First-principles data

The (010) surface of orthorhombic CoSe2 (Pnnm) (ending in Se over Co) was studied in DFT-r2SCAN, where its out-of-plane displacement of outer selenium atoms (positive away from the slab centre) equals 0.06 angstrom.
Within DFT-r2SCAN, the (001) surface of TlCu4Se3 (P4/mmm) (ending in half a plane of Tl over Se) is found to have an out-of-plane displacement of outer thallium atoms (positive away from the slab centre) of -0.50 angstrom.
The (023) surface of Pd5Ge (C2/m) (ending in PdGe over 8 Pd) was studied in DFT-r2SCAN, where its out-of-plane displacement of outer germanium atoms (positive away from the slab centre) equals -0.33 angstrom and its out-of-plane displacement of outer palladium atoms (positive away from the slab centre) equals -0.11 angstrom.
The (110) surface of PdAuZn2 (P4/mmm) (ending in PdAuZn2 over PdAuZn2) was studied in DFT-r2SCAN, where its out-of-plane displacement of outer palladium atoms (positive away from the slab centre) equals -0.13 angstrom, its out-of-plane displacement of outer gold atoms (positive away from the slab centre) equals 0.01 angstrom and its out-of-plane displacement of outer zinc atoms (positive away from the slab centre) equals 0.05 angstrom.
The (110) surface of Tl2MnF5·H2O (Cmcm) (ending in half a plane of Tl over O) was studied in r2SCAN+U+rVV10, where its out-of-plane displacement of outer thallium atoms (positive away from the slab centre) equals -0.21 angstrom.
Within DFT-r2SCAN, the (100) surface of Sc2NiCuGa4 (Amm2) (ending in half a plane of ScCu over Ga) is found to have an out-of-plane displacement of outer scandium atoms (positive away from the slab centre) of -0.39 angstrom and an out-of-plane displacement of outer copper atoms (positive away from the slab centre) of -0.38 angstrom.
Within DFT-r2SCAN, the (1 0 1) surface of LiBeAs (P4/nmm, tetragonal) (top layer Li, then Be) is found to have an out-of-plane displacement of outer lithium atoms (positive away from the slab centre) of -0.31 angstrom.
Within DFT-r2SCAN, the (101) surface of Pr6N3S4Br (Pnma) (ending in S (out of PrNS) over Pr, Pr, S, N, Pr2NS2, S, Pr, PrN (out of PrNS) and Pr) is found to have an out-of-plane displacement of outer sulfur atoms (positive away from the slab centre) of -0.12 angstrom.